Computed values

[r2SCAN+rVV10 with HSE06 band edges] monoclinic SI₂O₆ in C2/c, point defect Hᵢ: zero-phonon line (ZPL) for hole capture at q = -1 = 1.66 eV, relaxation energy for hole capture in charge state -1 = 0.64 eV, peak emission energy Eem for hole capture at charge -1 (if radiative) = 1.02 eV, emission FWHM at 300 K for hole capture in charge state -1 = 0.47 eV
[r2SCAN+rVV10 with HSE06 band edges] monoclinic Cs₂ZnAt₄ in P2₁/m, point defect V_At, Wyckoff 4f, x = 0.45, y = 0.51, z = 0.71: zero-phonon line (ZPL) for hole capture at q = 0 = 2.16 eV, relaxation energy for hole capture in charge state 0 = 1.37 eV, average phonon energy ⟨ħω⟩ for hole trapping at a defect of charge 0 = 11 meV, lower limit of the Huang-Rhys parameter for hole capture at q = 0 = 122.4, classical barrier ΔEb for non-radiative hole capture in the 0 charge state = 0.12 eV, peak emission energy Eem for hole capture at charge 0 (if radiative) = 0.79 eV
[r2SCAN+rVV10 with HSE06 band edges] Rb2CuTaSe4 in Fddd, Ta on Cu's site (remark: further charges may be stable): ZPL of the conduction-band-to-defect transition (initial charge state +1) = 1.74 eV, relaxation energy for electron capture in charge state +1 = 0.20 eV, free-to-bound emission peak (radiative electron capture, initial q = +1) = 1.53 eV, 300 K emission peak width (FWHM) for capture of a CBM electron by the +1 charge state = 0.24 eV
[r2SCAN with HSE06 band edges] monoclinic BaPd₂S₄ in P2₁/m, point defect Cl_S, on the 2e position, fractional coordinates 0.8, 0.25, 0.51: ZPL of the conduction-band-to-defect transition (initial charge state +1) = 1.04 eV, relaxation energy for electron capture in charge state +1 = 0.45 eV, average phonon energy ⟨ħω⟩ for electron trapping at a defect of charge +1 = 21 meV, lower limit of the Huang-Rhys parameter for electron capture at q = +1 = 21.8, classical barrier height Eb for radiationless electron capture at defect charge +1 = 0.19 eV, free-to-bound emission peak (radiative electron capture, initial q = +1) = 0.59 eV
[r2SCAN+rVV10 with HSE06 band edges] monoclinic Rb₂(OH)Br in P2₁/m, point defect V_O (remark: further charges may be stable): ZPL of the conduction-band-to-defect transition (initial charge state +2) = 3.01 eV, relaxation energy for electron capture in charge state +2 = 1.96 eV, free-to-bound emission peak (radiative electron capture, initial q = +2) = 1.05 eV, 300 K emission peak width (FWHM) for capture of a CBM electron by the +2 charge state = 0.75 eV
[r2SCAN with HSE06 band edges] tetragonal Sr₂ZnN₂ in I4/mmm, point defect C_N (remark: further charges may be stable): zero-phonon line (ZPL) for hole capture at q = -1 = 1.11 eV, relaxation energy for hole capture in charge state -1 = 0.37 eV, average phonon energy ⟨ħω⟩ for hole trapping at a defect of charge -1 = 49 meV, lower limit of the Huang-Rhys parameter for hole capture at q = -1 = 7.6, classical barrier ΔEb for non-radiative hole capture in the -1 charge state = 0.37 eV, peak emission energy Eem for hole capture at charge -1 (if radiative) = 0.74 eV
[r2SCAN+rVV10 with HSE06 band edges] tetragonal ordered Cd₀.₅Zn₀.₅Se in P4̄m2, point defect Se_Zn (remark: further charges may be stable): ZPL of the conduction-band-to-defect transition (initial charge state +1) = 1.39 eV, relaxation energy for electron capture in charge state +1 = 0.50 eV, average phonon energy ⟨ħω⟩ for electron trapping at a defect of charge +1 = 19 meV, lower limit of the Huang-Rhys parameter for electron capture at q = +1 = 26.0, classical barrier height Eb for radiationless electron capture at defect charge +1 = 0.40 eV, free-to-bound emission peak (radiative electron capture, initial q = +1) = 0.89 eV
[r2SCAN with HSE06 band edges] triclinic Ca₄TiN₄ in P1̄, point defect V_Ti: ZPL of the conduction-band-to-defect transition (initial charge state +2) = 1.44 eV, relaxation energy for electron capture in charge state +2 = 0.49 eV, average phonon energy ⟨ħω⟩ for electron trapping at a defect of charge +2 = 43 meV, lower limit of the Huang-Rhys parameter for electron capture at q = +2 = 11.5, classical barrier height Eb for radiationless electron capture at defect charge +2 = 0.45 eV, free-to-bound emission peak (radiative electron capture, initial q = +2) = 0.95 eV
[r2SCAN with HSE06 band edges] orthorhombic BaSi₆ON₈ in Imm2, point defect V_Si, Wyckoff 4d, x = 0, y = 0.34, z = 0.46: ZPL of the conduction-band-to-defect transition (initial charge state -3) = 2.71 eV, relaxation energy for electron capture in charge state -3 = 0.88 eV, average phonon energy ⟨ħω⟩ for electron trapping at a defect of charge -3 = 89 meV, classical barrier height Eb for radiationless electron capture at defect charge -3 = 0.96 eV, free-to-bound emission peak (radiative electron capture, initial q = -3) = 1.83 eV, 300 K emission peak width (FWHM) for capture of a CBM electron by the -3 charge state = 0.68 eV
[r2SCAN with HSE06 band edges] monoclinic Ba₂LaTaO₆ in P2₁/c, point defect Y_Ba (remark: further charges may be stable): zero-phonon line (ZPL) for hole capture at q = 0 = 4.68 eV, relaxation energy for hole capture in charge state 0 = 0.95 eV, average phonon energy ⟨ħω⟩ for hole trapping at a defect of charge 0 = 70 meV, lower limit of the Huang-Rhys parameter for hole capture at q = 0 = 13.5, classical barrier ΔEb for non-radiative hole capture in the 0 charge state = 3.68 eV, peak emission energy Eem for hole capture at charge 0 (if radiative) = 3.74 eV
[r2SCAN+rVV10 with HSE06 band edges] 1T-HfS₂ in P3̄m1, point defect V_Hf: ZPL of the conduction-band-to-defect transition (initial charge state -1) = 0.97 eV, relaxation energy for electron capture in charge state -1 = 0.34 eV, average phonon energy ⟨ħω⟩ for electron trapping at a defect of charge -1 = 26 meV, lower limit of the Huang-Rhys parameter for electron capture at q = -1 = 13.2, classical barrier height Eb for radiationless electron capture at defect charge -1 = 0.29 eV, free-to-bound emission peak (radiative electron capture, initial q = -1) = 0.63 eV
[r2SCAN with HSE06 band edges] double perovskite La₂MgPtO₆, point defect La_Pt (remark: further charges may be stable): ZPL of the conduction-band-to-defect transition (initial charge state 0) = 3.30 eV, relaxation energy for electron capture in charge state 0 = 0.68 eV, average phonon energy ⟨ħω⟩ for electron trapping at a defect of charge 0 = 67 meV, lower limit of the Huang-Rhys parameter for electron capture at q = 0 = 10.1, classical barrier height Eb for radiationless electron capture at defect charge 0 = 2.56 eV, free-to-bound emission peak (radiative electron capture, initial q = 0) = 2.63 eV